## Ca0.5Sr0.5ZrO3/PbSnO3, coherently strained to (001)-oriented PbHfO3
a dielectric-dependent hybrid with spin–orbit coupling results
remark: this method failed a lab check: barrier for electrons
conduction-band offset (PbSnO3 minus Ca0.5Sr0.5ZrO3): -1.959 eV

## SrHfO3/KTaO3, coherently strained to (001)-oriented Sr0.5Pb0.5Hf0.5Sn0.5O3
a dielectric-dependent hybrid with spin–orbit coupling results
remark: this method failed a lab check: barrier for electrons
conduction-band offset (KTaO3 minus SrHfO3): -2.36 eV

## Ga0.0625Al0.9375As/Ga0.25Al0.75As, coherently strained to (001)-oriented GaAs
HSE06 with spin–orbit coupling results
conduction-band offset (Ga0.25Al0.75As minus Ga0.0625Al0.9375As): 0.105 eV
valence-band offset (Ga0.0625Al0.9375As minus Ga0.25Al0.75As): -0.113 eV
calculated bandgap of Ga0.0625Al0.9375As: 1.968 eV
calculated bandgap of Ga0.25Al0.75As: 1.961 eV